| Crystal | Space group | Functional | Result |
|---|---|---|---|
| Tl3PaU3S8 (thallium protactinium uranium sulfide) | R-3m, #166 | r²SCAN+rVV10 | site moments (Pa) 0.97 μB; site moments (U) 2.51 μB |
| NiFe2(PO4)2 | P21/c | r²SCAN+U | site moments (Ni) 1.71 μB |
| TlSrTiCl6 (thallium strontium titanium chloride) | Cc, #9 | r²SCAN+U+rVV10 | site moments (Ti) 0.83 μB |
| Sc4MgNi intermetallic | F-43m, #216 | r2SCAN | site moments (Mg) 0.05 μB |
| Li3CeP2 (lithium cerium phosphide) | P-3m1, #164 | r2SCAN | site moments (Ce) 0.98 μB |
| Fe6Si2B | P-62m, #189 | r2SCAN | site moments (Si) -0.10 μB; site moments (B) -0.18 μB |
| Cu2MnV3P6O24 | P1, #1 | r²SCAN+U | site moments (Mn) 3.30 μB |
| LiGaNpCl6 (lithium gallium neptunium chloride) | P4_2nm, #102 | r²SCAN+U | site moments (Np) 2.89 μB |